DFT results

[r²SCAN0] tetragonal Ga3BAs4 (#115): cell volume = 160.1 Å³, number of formula units Z = 1
[r²SCAN+rVV10] Heusler ScNi2Sn (#225): unit cell volume (16 atoms) = 237.0 Å³